First-principles data

Compound & Space group & System & Method & Mean distance to the nearest neighbour [Å] & Mean distance from the Ge site to its 10 nearest neighbours [Å] \\
\hline
Ta2Ge & I4/mmm & lattice fixed to that of Ta2Sn & r²SCAN & 2.923 & 2.944 \\